Computed values

1. Rb₂NaAl₆F₂₁ in C2, no. 5, Al_Na center: r2SCAN with HSE06 band edges (remark: further charges may be stable; By its imaginary polar vibration the perfect crystal would distort at 0 K, and these numbers are for the undistorted form) ε(2+/0) − Ev 7.59 eV, Ec − ε(2+/0) 1.97 eV
2. antiperovskite Sr3PbO in Pm-3m, (100) surface, ending in half a plane of Sr2O over SrPb: r2SCAN+rVV10 surface energy per unit area 0.9 J m-2
3. NiCu₆Zn in P4/mmm, no. 123: r²SCAN formation energy per atom 0.0 eV per atom
4. β-CoB₄O₇: HSE max abs(m) in Co atomic spheres 2.62 μ_B
5. AgCd2GaS4 in I-42m: r2SCAN with HSE06 band edges p-type pinning level above the valence band edge 0.61 eV, n-type doping limit below the CBM 0.21 eV
6. ilmenite-type ZnTiO3 in R-3: r2SCAN+rVV10 with independent particles and HSE06's gap reciprocal dispersive power 26.1, polarization-dependent absorption edge shift 0.11 eV, independent-particle electronic dielectric constant 4.85, photovoltaic efficiency limit for an absorber thickness of 500 nm 0.0 %, α(589 nm) 0.00 per μm
7. TlTaS₃ in Pnma, no. 62, Pb_Tl center: r2SCAN with HSE06 band edges Ec − ε(1+/0) 0.00 eV
8. Cs₂Sc₂NpS₆ in C2/m, no. 12: HSE theoretical Eg 2.9 eV